Calculated properties

MnTeMoO6, neutral Mo vacancy in a sheet, 36-atom cell by HSE06 (remark: doubtful) → VBM depth below vacuum 7.1 eV
Ga2V2O7 in C2/c, (10-1) surface, ending in 2 O over V (out of GaV), Ga (out of GaV) and O, from the bulk band edges by HSE06 → VBM depth below vacuum 7.3 eV
LiCdPSe4 in I-4, (100) surface, 9.3 Å film by PBEsol → VBM depth below vacuum 5.8 eV
C<sub>4</sub>H<sub>6</sub>Mn<sub>2</sub>O<sub>6</sub> in P2<sub>1</sub>/c, No. 14, (1 0 -2) facet, outermost layer H, subsurface O, from the bulk band edges by r2SCAN+U+rVV10 → VBM depth below vacuum 5.2 eV
In<sub>2</sub>SiTe in I-42d, No. 122, (1 1 0) facet by r2SCAN → VBM depth below vacuum 5.0 eV
Zn<sub>3</sub>CdMg<sub>2</sub>Sr<sub>3</sub>Sb<sub>6</sub> in P2/m, No. 10, (1 0 2) facet by r2SCAN → VBM depth below vacuum 4.0 eV
SbAs<sub>3</sub>Se<sub>6</sub> in P2<sub>1</sub>/m, No. 11, (0 0 1) facet, outermost layer Se, subsurface AsSe, from the bulk band edges by HSE06 → VBM depth below vacuum 5.2 eV
Cu3VSeS3 in R3m, (0001) surface, ending in V over SeS3, from the bulk band edges by HSE06 → VBM depth below vacuum 4.5 eV
Ca<sub>2</sub>YW<sub>2</sub>O<sub>12</sub>As in I4<sub>1</sub>/a, No. 88, (1 0 3) facet, outermost layer Ca<sub>2</sub>YO<sub>2</sub>, subsurface O, from the bulk band edges by HSE06 → VBM depth below vacuum 7.1 eV
Be<sub>2</sub>MgN<sub>2</sub> in P-3m1, No. 164, (10-12) facet, outermost layer a half-occupied layer of Mg, subsurface Be, from the bulk band edges by HSE06 → VBM depth below vacuum 4.0 eV
Hf<sub>2</sub>N<sub>2</sub>S in Immm, No. 71, (0 1 1) facet, outermost layer N, subsurface Hf, from the bulk band edges by HSE06 → VBM depth below vacuum 5.9 eV
Cd<sub>2</sub>Si<sub>2</sub>AsP<sub>3</sub> in C2, No. 5, (3 0 -1) facet by r2SCAN → VBM depth below vacuum 5.4 eV